Calculated properties

Within optB88-vdW, CoNi2InSb (P-6m2) is found to have a density of states N(E) averaged over approximately E_F ± 0.2 eV of 0.933 states/eV per atom.
Sr8Ir2In (C2/m) was studied in r2SCAN, where its average volume per atom equals 36.4 A^3/atom.